First-principles data

Formula	Symmetry	Case	Theory	Result
Ta2IrGa3	P63/mmc	-	r²SCAN	energy above hull 35 meV/atom; cohesive energy 5.67 eV/atom; states at Fermi level 0.42 per eV per atom; unenhanced Sommerfeld coefficient 5.94 mJ/(mol K²); density 13.93 g/cm³; formation energy with spin-orbit coupling -0.412 eV/atom
Nb2Cu	-	slab model of the (001) surface, thickness ≈ 9 Å	PBEsol+DMFT	electronic heat capacity coefficient γ 9.216 mJ/(mol K²)